Simulation summary

ZnCu2SiTe2S2 (Fmm2, no. 42), at 300 K
functional: DFT (r2SCAN)
κL: 5.0 W/m-K
lattice thermal conductivity without isotope scattering: 5.1 W/m-K
κL at 100 nm grain size: 2.5 W/m-K
lattice heat diffusivity: 2.9 mm²/s
isochoric heat capacity Cv: 1.73 MJ/(m³ K)
heat-capacity-weighted mean anharmonic linewidth relative to frequency (%): 2.8

HfSe2O6 (P21/c, no. 14), at 300 K
functional: DFT (r2SCAN)
κL: 1.2 W/m-K
lattice thermal conductivity without isotope scattering: 1.2 W/m-K
κL at 100 nm grain size: 1.1 W/m-K
lattice heat diffusivity: 0.59 mm²/s
isochoric heat capacity Cv: 2.00 MJ/(m³ K)
heat-capacity-weighted mean anharmonic linewidth relative to frequency (%): 4.5

Sr3In2As4 (Pnnm), at 600 K
functional: r²SCAN+rVV10
phonon thermal conductivity along the a axis: 0.77 W/m-K
lattice thermal conductivity along the b axis: 0.88 W/m-K
κL along c: 1.7 W/m-K

strontium magnesium antimonide SrMg2Sb2 (P-3m1, no. 164), at 600 K
functional: r²SCAN+rVV10
κL: 3.7 W/m-K
lattice thermal conductivity without isotope scattering: 3.7 W/m-K
κL at 100 nm grain size: 2.8 W/m-K
lattice heat diffusivity: 2.7 mm²/s
isochoric heat capacity Cv: 1.36 MJ/(m³ K)
heat-capacity-weighted mean anharmonic linewidth relative to frequency (%): 2.2